compound & space group & experimental value & theory & result \\
\hline
Na3Mn3GeO8 & C2/m & - & r2SCAN+U shifted to the HSE06 gap & static refractive index n(0) 1.91; optical permittivity ε$_{opt}$ 3.65; refractive index at a wavelength of 589 nm 1.97; Δn (long-wavelength limit) 0.328; Δn at 589 nm 0.371; ν$_{d}$ 21 \\
orthorhombic CaFe$_{3}$Si$_{2}$O$_{8}$(OH) & Pnma & refractive index 1.87 (ilvaite, at 589 nm, middle principal value) & r2SCAN+U shifted to the HSE06 gap & static refractive index n(0) 2.02; optical permittivity ε$_{opt}$ 4.09; Δn (long-wavelength limit) 0.486; Δn at 589 nm 1.500; direct absorption edge (α = 1 μm⁻¹) 1.61 eV; calculated onset–gap separation (E$_{onset}$ − E$_{gap}$) 0.00 eV \\
tetragonal TlBa$_{2}$TaO$_{6}$ & I4/m & - & r2SCAN shifted to the HSE06 gap & static refractive index n(0) 2.11; optical permittivity ε$_{opt}$ 4.46; refractive index at a wavelength of 589 nm 2.17; Δn (long-wavelength limit) 0.008; Δn at 589 nm 0.009; ν$_{d}$ 27 \\
monoclinic V$_{3}$Sb(PO$_{4}$)$_{4}$ & Pm & - & r2SCAN+U shifted to the HSE06 gap & static refractive index n(0) 1.82; optical permittivity ε$_{opt}$ 3.29; refractive index at a wavelength of 589 nm 1.86; Δn (long-wavelength limit) 0.014; Δn at 589 nm 0.013; ν$_{d}$ 23 \\
triclinic BiAlBr$_{6}$ & P$\bar{1}$ & - & r2SCAN+rVV10 shifted to the HSE06 gap & static refractive index n(0) 2.05; optical permittivity ε$_{opt}$ 4.20; refractive index at a wavelength of 589 nm 2.14; Δn (long-wavelength limit) 0.039; Δn at 589 nm 0.050; ν$_{d}$ 16 \\
orthorhombic PuICl$_{2}$ & Cmcm & - & r2SCAN+rVV10 shifted to the HSE06 gap & static refractive index n(0) 2.16; optical permittivity ε$_{opt}$ 4.67; refractive index at a wavelength of 589 nm 2.29; Δn (long-wavelength limit) 0.156; Δn at 589 nm 0.246; direct absorption edge (α = 1 μm⁻¹) 2.43 eV \\
antifluorite Rb$_{2}$S & - & - & r2SCAN+rVV10 shifted to the HSE06 gap & static refractive index n(0) 1.78; optical permittivity ε$_{opt}$ 3.16; refractive index at a wavelength of 589 nm 1.85; ν$_{d}$ 13; direct absorption edge (α = 1 μm⁻¹) 3.39 eV; calculated onset–gap separation (E$_{onset}$ − E$_{gap}$) 0.41 eV \\
Cs2Cu(SeO3)2 & C2/m & - & r2SCAN shifted to the HSE06 gap & static refractive index n(0) 1.74; optical permittivity ε$_{opt}$ 3.02; refractive index at a wavelength of 589 nm 1.79; Δn (long-wavelength limit) 0.164; Δn at 589 nm 0.201; ν$_{d}$ 15 \\
sodium vanadium jarosite (NaV$_{3}$(SO$_{4}$)$_{2}$(OH)$_{6}$) & - & - & r2SCAN+U shifted to the HSE06 gap & static refractive index n(0) 1.72; optical permittivity ε$_{opt}$ 2.96; refractive index at a wavelength of 589 nm 1.75; Δn (long-wavelength limit) 0.088; Δn at 589 nm 0.111; ν$_{d}$ 24 \\
Ta2Pt3S8 & Pbam & - & r2SCAN shifted to the HSE06 gap & static refractive index n(0) 3.28; optical permittivity ε$_{opt}$ 10.8; refractive index at a wavelength of 589 nm 3.47; Δn (long-wavelength limit) 0.160; Δn at 589 nm 0.906; direct absorption edge (α = 1 μm⁻¹) 1.47 eV \\
GeRuS & Pmn21 & - & r2SCAN shifted to the HSE06 gap & static refractive index n(0) 3.96; optical permittivity ε$_{opt}$ 15.7; refractive index at a wavelength of 589 nm 5.24; Δn (long-wavelength limit) 0.398; Δn at 589 nm 0.974; direct absorption edge (α = 1 μm⁻¹) 1.67 eV \\
monoclinic NaLaSiS$_{4}$ & P2$_{1}$ & - & r2SCAN shifted to the HSE06 gap & static refractive index n(0) 2.19; optical permittivity ε$_{opt}$ 4.81; refractive index at a wavelength of 589 nm 2.28; Δn (long-wavelength limit) 0.075; Δn at 589 nm 0.092; ν$_{d}$ 18 \\